Simulation summary

formula  space group  system  functional  AMSET input longitudinal modulus [GPa]
In4SSe2  Pnnm, #58  temperature: 300, bands: hse06, carriers: electrons, doping: 19  strained cells' stresses (r2SCAN+rVV10)  59
Cu2HgTiTe4  P-42m  temperature: 900, bands: hse06, carriers: electrons, doping: 19  strained cells' stresses (r2SCAN)  50